Simulation summary

hexagonal GaInO3 (P63/mmc) by SevenNet-l3i5+D3(BJ) (machine-learned potential) -> cell volume (Z = 2) 117.9 Å³
In2AlP3 (I-4m2) by PBEsol -> cell volume 283.2 Å³, number of formula units Z 2